Simulation summary

## stannite-type Cu₂CdSiTe₄
r2SCAN+rVV10 results
mean linear thermal expansion coefficient at 300 K within the full quasi-harmonic approximation (r2SCAN): 9.4 ppm/K
proportion of the positive part of the thermal expansion coefficient α at 300 K cancelled by phonons with Grüneisen parameter γ < 0, from the r2SCAN functional: 13 %

## Mg4P6N12Te (I-43m)
r2SCAN results
mean linear thermal expansion coefficient at 300 K within the full quasi-harmonic approximation (r2SCAN): 2.6 ppm/K
proportion of the positive part of the thermal expansion coefficient α at 300 K cancelled by phonons with Grüneisen parameter γ < 0, from the r2SCAN functional: 12 %

## rutile CrO2 (P42/mnm)
r2SCAN results
mean linear thermal expansion coefficient at 300 K within the full quasi-harmonic approximation (r2SCAN): 6.0 ppm/K
proportion of the positive part of the thermal expansion coefficient α at 300 K cancelled by phonons with Grüneisen parameter γ < 0, from the r2SCAN functional: 1 %
thermal expansion mismatch Δα (r2SCAN mean αL over 300–1000 K vs. 11 × 10⁻⁶/K): 3.4 ppm/K
experiment: linear thermal expansion coefficient = -14.9 10⁻⁶/K (tetragonal, along c, 298 K)